{"compound": "orthorhombic Fe2CaO4", "space_group": "Cmcm", "method": "r²SCAN+U", "calcium phonon band centre [cm-1]": 242, "iron phonon band centre [cm-1]": 236, "oxygen phonon band centre [cm-1]": 411}
{"compound": "orthorhombic Ir2CoMoV2Si3", "space_group": "Amm2", "method": "MACE-MPA-0 (machine-learned potential)", "cell volume per atom [Å^3/atom]": 13.2}
{"compound": "monoclinic MoZnF5", "space_group": "C2/c", "method": "r²SCAN+U", "number of electrons in occupied 3d states per Zn atom": 9.9, "barycentre of the filled part of the Zn 3d band referenced to the valence band edge E_v [eV]": -4.76, "number of electrons in occupied 4d states per Mo atom": 3.8, "barycentre of the filled part of the Mo 4d band referenced to the valence band edge E_v [eV]": -2.44, "number of electrons in occupied 2p states per F atom": 5.7, "barycentre of the filled part of the F 2p band referenced to the valence band edge E_v [eV]": -4.46}
{"compound": "tetragonal ordered MgS0.5Se0.5", "space_group": "I-42d", "method": "HSE06 hybrid DFT", "calculated energy gap [eV]": 3.99}